Gd5Y3O12 (space group C2/c); r²SCAN (remark: the magnetic order is undecided); magnetic moment per formula unit 0.00 μB
BaSrZrO4 (space group Cm); r²SCAN; total spin moment per formula unit 0.00 μB
SrMn2As2 (space group #164); GGA-PBEsol (remark: not the ground state); total magnetic moment 4.61 μB/formula unit
Sr4RuMnO8 (space group #65); PBE+U (remark: other calculations of this phase find no net moment); total magnetic moment 0.99 μB per formula unit
Sr2ScTaO6 (space group #87); r²SCAN; total spin moment 0.00 μB/formula unit
Mn2ZrTiO6 (space group #146); LDA+U (remark: not the ground state); total spin moment per formula unit 10.0 μB
LiCd2GaS4 (space group #121); r²SCAN; M_tot per f.u. 0.00 Bohr magnetons
niobium diantimonide (space group #12); r2SCAN+rVV10; magnetic moment 0.00 μB/formula unit
Ce2Pd4PtGa3 (space group #115); MS0 (remark: doubtful: the cells may be in different spin or electronic states, so their differences needn't come from the stated change; another spin order may be lower); magnetic moment 1.82 μB per formula unit
MnPt3O8 (space group #166); BEEF-vdW (remark: other calculations of this phase find no net moment); M_tot per f.u. 3.0 Bohr magnetons
FePtPdNi5 (space group #123); r²SCAN (remark: another spin order may be lower); total spin moment 7.24 μB per formula unit
VPtTe4 (space group P2/m); GGA-PBE (remark: other calculations of this phase find no net moment); total magnetic moment 1.63 μB/formula unit
KAg23YNi7F48 (space group #2); r2SCAN+U; M_tot per f.u. 7.00 Bohr magnetons
NaAlVO4 (space group I-4); r²SCAN (remark: another spin order may be lower); net magnetic moment 1.00 μB/formula unit
WTi2O6 (space group #162); TM; magnetic moment 1.89 μB/formula unit
Cu2ZnSnTe2Se2 (space group C2); HSEsol; net magnetic moment 0.00 μB/formula unit
LaBi3Ni4O12 (space group P1); r2SCAN+U; net moment 0.00 μB/formula unit
Sc2Rh (space group #140); r²SCAN; M_tot per f.u. 0.29 Bohr magnetons
double perovskite lanthanum cobalt manganese oxide (space group #14); r²SCAN; total magnetic moment per formula unit 6.0 μB
Zr4VNi4P4 (space group I4/m); r²SCAN; total magnetic moment 0.00 μB per formula unit
CsLaRu4As4 (space group Cmmm); r²SCAN; magnetic moment 0.00 μB per formula unit
TlSrVO5 (space group #15); r²SCAN; net moment per formula unit 0.00 μB
Fe7Pb7F34 (space group #12); r²SCAN (remark: not the ground state); magnetic moment 34.00 μB per formula unit
CoHf3O4F6 (space group #225); r²SCAN; magnetic moment per formula unit 0.00 μB
PbYMn2Te8 (space group #51); r2SCAN+rVV10; net magnetic moment 0.00 μB per formula unit
Ti3Fe20B6 (space group #225); r²SCAN; total magnetic moment per formula unit 43.42 μB
Sc5Zr5N4 (space group #164); r²SCAN; magnetic moment 0.00 μB per formula unit
HgSnAs2 (space group #122); r2SCAN+rVV10; magnetic moment 0.00 μB per formula unit
TiHI (space group #194); DFT-LDA; M_tot per f.u. 0.00 Bohr magnetons
NaTbS2 (space group #166); HSE (remark: other calculations of this phase find no net moment); magnetic moment 6.0 μB per formula unit
Mg4Pd (space group #125); GGA-PBE; net magnetic moment 0.00 μB per formula unit
GaZrSe3 (space group #164); r2SCAN+rVV10; net moment per formula unit 0.00 μB